Computed values

Crystal; Space group; Method; Result
Mg4PdZn2; R-3m; r2SCAN; unit-cell volume (hexagonal axes, 21 atoms) 387.7 Å³
K₃Cu₂MnCl₉; P3̄m1; r2SCAN+U; "unit cell volume 346.9 Å³; number of formula units Z 1"
Zr2InBi2; P4/mbm; r2SCAN+rVV10; "volume of the conventional unit cell 251.3 Å³; number of formula units Z 2"
ordered Ge₀.₅Si₀.₅O₂; P321; rigid-ion Morse (force field); volume of the unit cell (12 atoms) 218.1 Å³
Ti₃W₅; Im3̄m; r2SCAN; unit cell volume (16 atoms) 252.9 Å³
MnGeSi₂N₅; Cm; r2SCAN; "unit-cell volume 209.5 Å³; number of atoms in the cell 18"
K₂NaIBr₂; Immm; vdW-DF; "unit cell volume 443.7 Å³; number of formula units Z 2; volume per atom 36.98 Å³"
AgTaS3; Cmcm; PET-OMat-S (machine-learned potential); "volume of the unit cell 377.1 Å³; number of formula units Z 4; volume per atom 18.85 Å³"
VWO₅; Amm2; PET-OMat-S (machine-learned potential); "conventional cell volume 186.0 Å³; number of atoms in the cell 14"
AgCl (silver(I) chloride); Pm3̄m; GFN1-xTB (tight binding); cell volume V (2 atoms) 37.98 Å³
Cs₄AgI₃; Cmmm; PBEsol; volume of the unit cell (16 atoms) 878.8 Å³
HfTi₂O₃; P6̄; r2SCAN+U; "unit cell volume 67.74 Å³; number of formula units Z 1; volume per atom 11.29 Å³"
LiRu2Al3; P4/mmm; r2SCAN+rVV10; unit cell volume (6 atoms) 82.14 Å³
Hf₃SiO₈; I4̄2m; r2SCAN; unit cell volume (24 atoms) 253.4 Å³
In₂AlN₃; Cmc2₁; revPBE+D3(BJ); "unit cell volume 330.5 Å³; number of atoms in the cell 24"
Zn4Se3S; P-43m; PBEsol; "cell volume 172.7 Å³; number of formula units Z 1; volume per atom 21.58 Å³"
AuSbO₂; P3m1; PBEsol; "unit cell volume 65.07 Å³; number of formula units Z 1"
Ti₈TaWCo₆; I4/mmm; EAM (force field); "volume of the unit cell 481.3 Å³; number of atoms in the cell 32"
Hf₁₅Pb₆C₁₀; P3̄m1; r2SCAN; "cell volume 519.6 Å³; number of atoms in the cell 31"
Na₁₃Ni₇O₂₀; P1; r2SCAN+U; conventional cell volume (Z = 1) 405.2 Å³
normal spinel magnesium indium oxide; -; PBE; unit cell volume (56 atoms) 741.5 Å³
Mg₂HfTiP₄; P1̄; r2SCAN; "cell volume V 143.4 Å³; number of formula units Z 1; volume per atom 17.92 Å³"
TaW5Pt2; P-4m2; EAM (force field); "volume of the unit cell 134.1 Å³; number of formula units Z 1"
VPd₄Si₅; P3m1; HSE06; "conventional cell volume 158.1 Å³; number of formula units Z 1"